Calculated properties

When MoLi4O5 in P-1 is calculated with r²SCAN shifted to the HSE06 gap, the onset of direct absorption at 1 per μm is 4.32 eV, the calculated onset above band gap is 0.12 eV, the onset of direct absorption at 10 per μm is 4.55 eV, the direct absorption at 589 nm is 0.00 per μm and the efficiency of an ideal solar cell 0.5 μm thick by direct absorption is 0.0 %.

We ran r²SCAN+U on CoCu2F6 in P-1 and found that its nearest neighbours (Cu–F) is 1.84 Å and its nearest neighbours (Co–F) is 1.97 Å.

When delta-Ni2Al3 (-3% uniaxial strain along [11-20], other dimensions held) is calculated with mBEEF, the calculated band gap is 0.00 eV.

When NiFeGe4 in I4/mcm is calculated with r2SCAN, the field gradient Vzz (Fe) is 2.15 ×10²¹ V/m², the field gradient's asymmetry (Fe) is 0.00, the field gradient Vzz (Ni) is -2.39 ×10²¹ V/m², the field gradient's asymmetry (Ni) is 0.00, the quadrupole coupling size (Ni) is 9.36 MHz and the highest NQR line (Ni) is 4.68 MHz.

When the NbS2–1L SnSe2 interface is calculated with r²SCAN+rVV10, the unrelaxed work of separation is 0.258 J/m², the spacing is 3.311 Å, the work function of the contact is 6.291 eV and the change of vacuum level on adding the sheet is -0.251 eV.

When C8H16N2O3 in P-1 is calculated with r²SCAN+rVV10, the elastic constant (C11) is 22.3 GPa, the elastic constant (C12) is 11.4 GPa, the elastic constant (C13) is 13.1 GPa, the elastic constant (C22) is 38.0 GPa, the elastic constant (C23) is 11.7 GPa and the elastic constant (C33) is 27.5 GPa.

When Pd2Pt2Ba2Sb3 in I-4m2 is calculated with HSE06, the energy of formation is -0.94 eV/atom.

We ran HSE06 on BaV13O18 in P1 and found that its calculated least direct gap is 1.31 eV.